Simulation summary

Within r2SCAN+U+rVV10, BiCo₄Cu₃O₁₂ (No. 204) is found to have a magnetic moment of 0.00 μB per formula unit. Within r2SCAN+rVV10, As₂BrCd₄I (No. 121) is found to have a magnetic moment of 0.00 μB per formula unit. Within DFT-r2SCAN, Y2Co17C (C2/m) is found to have a magnetic moment of 28.56 μB per formula unit. Within DFT-PBEsol, FeMg₂Rh₄Zr (No. 123) is found to have a magnetic moment of 4.26 μB per formula unit. AlCuP₄Si₂ (No. 82) was studied in DFT-r2SCAN, where its magnetic moment equals 0.00 μB per formula unit. NiPt (R-3m) was studied in AM05, where its magnetic moment equals 0.93 μB per formula unit. Sc₂Y₅ (No. 15) was studied in DFT-r2SCAN, where its magnetic moment equals 4.70 μB per formula unit. Within DFT-r2SCAN, Pt₂Te (No. 194) is found to have a magnetic moment of 0.00 μB per formula unit. HfSe₆VZr (No. 146) was studied in r2SCAN+D3(BJ)-ATM (remark: another spin order may be lower), where its magnetic moment equals 1.17 μB per formula unit. Within DFT-HSE06, MoN₄Zn₃ (No. 186) is found to have a magnetic moment of 0.00 μB per formula unit. GeCr2SiSe6 (R3) was studied in rVV10 (remark: another spin order may be lower), where its magnetic moment equals 6.0 μB per formula unit. Within DFT-r2SCAN, Co₃SiSn (No. 187) is found to have a magnetic moment of 0.00 μB per formula unit.